Simulation summary

Q: What does HSEsol give for the (110) surface of Ti2PdCu2 (space group P4/nmm) (9.0 Å film) (remark: doubtful: it includes the strain energy of another functional's geometry)?
A: The γ_surf is 2.0 J/m^2.

Task: estimate the r2SCAN meta-GGA result for the (20-1) surface of Ba2Ca(BO3)2 (space group C2/m) (ending in BO over Ba).
Answer: γ_surf 0.8 J/m^2

Task: estimate the SOGGA result for the (110) surface plane of HfRhCuZn intermetallic (space group F-43m) (8.7 Å thin film) (remark: doubtful: it includes the strain energy of another functional's geometry).
Answer: γ_surf 1.9 J/m^2

Q: What does r2SCAN meta-GGA give for the (001) surface plane of Gd5Y3O12 (gadolinium yttrium oxide) (space group I212121)?
A: The γ_surf is 2.1 J/m^2.